DFT results

crystal	space group	case	method	result
TiGeSi	No. 43	-	DFT (r2SCAN)	Ge quadrupolar coupling constant CQ (absolute value) 43.5 MHz; highest pure quadrupole resonance frequency of germanium 7.22 MHz; zz component of the Si electric-field-gradient tensor in its principal axis system -3.81 ×10²¹ V/m²; Si quadrupolar asymmetry parameter ηQ 0.38
Y6GeAs2Se3	No. 12	-	DFT (r2SCAN)	L* 59; redness (a*) 1; b* -3; colour coordinate C* (CIELAB) 3
Co3In2O8	No. 12	neutral missing O atom, O-rich	r2SCAN+U	E_f 2.26 eV
WCrIr2	No. 139	-	DFT (r2SCAN)	average Bader volume of W 13.2 Å3; average Bader volume of Cr 9.4 Å3; average Bader volume of Ir 17.0 Å3
Ca2Te3O8	No. 15	-	DFT (r2SCAN)	C11 70.4 GPa; C12 16.7 GPa; C13 5.6 GPa; C22 64.3 GPa; C23 8.5 GPa; C33 59.7 GPa
Sr-hardystonite (Sr2ZnSi2O7)	-	(110) face, outermost layer SiO, subsurface 2 O, from the bulk band edges	DFT (r2SCAN)	VBM depth below vacuum 6.68 eV
CoAsS (010)/MgAl2O4 (100) heterointerface	-	-	r2SCAN+rVV10 with HSE06 band edges	valence-band edge of the film above that of the substrate 3.01 eV; conduction-band edge of the film above that of the substrate -2.48 eV
SrMn3(P2O7)2	No. 14	-	r2SCAN+U	cv at 298 K 0.612 J g⁻¹ K⁻¹